First-principles data

Crystal, Space group, Method, Remark, Result
CaCo2GeC, Cmcm, r²SCAN, -, bulk modulus 138 GPa
Ag3ScIn2Te6, C2, GGA-PBEsol, without LO-TO splitting, highest zone-center phonon 233 cm-1
BaNi5As2, Immm, r²SCAN, -, states at the Fermi level 0.72 per eV per atom
barium hydride iodide, P4/nmm, r²SCAN+rVV10, -, hole mass (in the ab plane) 1.1 m_e; hole mass (along c) 0.55 m_e